Computed values

1. hafnium zirconium lanthanum magnesium oxide glass (Hf0.38Zr0.29La0.21Mg0.12O1.775): r2SCAN+rVV10 (remark: a learned potential made the glass) phonon entropy at room temperature 2.49 k_B per atom, zero-point energy 64.3 meV per atom
2. Sc8C3N [R-3m]: r2SCAN, harmonic r2SCAN ratio of the top to the bottom of the first phonon gap (1 if gapless) 1.05, zero-point vibrational energy (ZPVE) from the r2SCAN meta-GGA 56.9 meV per atom, r2SCAN vibrational entropy at 298 K 241 J/(mol K)
3. SrRh3Sn2 intermetallic [No. 191]: r²SCAN ΔE_hull 0.0 meV per atom, E_coh 4.71 eV per atom, density of states at the Fermi level 0.34 per eV per atom, bare Sommerfeld coefficient 4.80 mJ/(mol K²), mass density 8.62 g cm⁻³, heat of formation with spin-orbit effects included -0.600 eV per atom
4. magnesium silver germanide (Mg6Ag5Ge) [No. 10]: r²SCAN ΔE_hull 50 meV per atom, E_coh 2.56 eV per atom, density of states at the Fermi level 0.31 per eV per atom, bare Sommerfeld coefficient 8.8 mJ/(mol K²), mass density 5.77 g cm⁻³
5. palladium hafnium silicide (Pd2HfSi) [No. 63]: r²SCAN ΔE_hull 77 meV per atom, E_coh 5.64 eV per atom, density of states at the Fermi level 0.56 per eV per atom, bare Sommerfeld coefficient 5.32 mJ/(mol K²), mass density 11.03 g cm⁻³, heat of formation with spin-orbit effects included -0.830 eV per atom
6. Cd2TeSe [P-4m2]: LDA αV/3 (300 K) 3.798 ppm/K, Grüneisen parameter at room temperature 0.442, Cp at room temperature 96.80 J/(mol K), S(298.15 K) 178.08 J/(mol K)
7. V2WMo [Fm-3m]: r²SCAN ΔE_hull 10 meV per atom, E_coh 5.84 eV per atom, density of states at the Fermi level 0.72 per eV per atom, bare Sommerfeld coefficient 6.80 mJ/(mol K²), mass density 11.04 g cm⁻³, heat of formation with spin-orbit effects included -0.095 eV per atom
8. Fe4NiPt intermetallic [No. 47]: r²SCAN ΔE_hull 61 meV per atom, E_coh 4.95 eV per atom, density of states at the Fermi level 0.57 per eV per atom, bare Sommerfeld coefficient 8.10 mJ/(mol K²), mass density 10.57 g cm⁻³, heat of formation with spin-orbit effects included -0.114 eV per atom
9. V4Mn2Ge3C3 [No. 15]: r²SCAN ΔE_hull 85 meV per atom, E_coh 5.33 eV per atom, density of states at the Fermi level 0.51 per eV per atom, bare Sommerfeld coefficient 14.5 mJ/(mol K²), mass density 6.65 g cm⁻³
10. Cu3NbSeS3 [No. 160]: r²SCAN vibrational entropy at 50 K 28.8 J/(mol K), vibrational entropy at 100 K 85.6 J/(mol K), vibrational entropy at 200 K 183.2 J/(mol K), vibrational entropy at 298 K 252.0 J/(mol K), vibrational entropy at 600 K 384.8 J/(mol K), vibrational entropy at 1000 K 484.8 J/(mol K)
11. yttrium cobalt silicide (YCo2Si2) [No. 139]: r²SCAN isochoric heat capacity CV at T = 50 K 13.5 J/(mol K), isochoric heat capacity CV at T = 100 K 49.0 J/(mol K), isochoric heat capacity CV at T = 200 K 91.5 J/(mol K), isochoric heat capacity CV at T = 298 K 107.5 J/(mol K), isochoric heat capacity CV at T = 600 K 120.0 J/(mol K), isochoric heat capacity CV at T = 1000 K 123.0 J/(mol K)
12. PdZn3 [I4/mmm]: r²SCAN ΔE_hull 0.0 meV per atom, E_coh 2.50 eV per atom, density of states at the Fermi level 0.20 per eV per atom, bare Sommerfeld coefficient 1.92 mJ/(mol K²), mass density 9.05 g cm⁻³
13. Sc3YAl2N6 [P-3m1]: PET-OMAD-S (machine-learned potential) frequency of the lowest Γ-point optical mode (negative values denote imaginary frequencies) 92.68 cm-1, αV/3 (300 K) 9.489 ppm/K, Grüneisen parameter at room temperature 1.968, Cp at room temperature 231.7 J/(mol K), S(298.15 K) 200.0 J/(mol K)
14. nickel silicide (NiSi2) [No. 64]: r²SCAN ΔE_hull 76 meV per atom, E_coh 4.94 eV per atom, density of states at the Fermi level 0.31 per eV per atom, bare Sommerfeld coefficient 2.19 mJ/(mol K²), mass density 5.03 g cm⁻³ [lab value: NiSi2 (C1, Fm-3m): density 4.859 g/cm³ (X-ray)]
15. TiTaFeRu intermetallic [No. 216]: r²SCAN ΔE_hull 82 meV per atom, E_coh 6.28 eV per atom, density of states at the Fermi level 0.44 per eV per atom, bare Sommerfeld coefficient 4.20 mJ/(mol K²), mass density 10.99 g cm⁻³, heat of formation with spin-orbit effects included -0.388 eV per atom
16. half-Heusler TaCoSn [F-43m], (110) surface, 4.2 Å film: PBEsol+DMFT linear specific heat coefficient γ 3.699 mJ/(mol K²)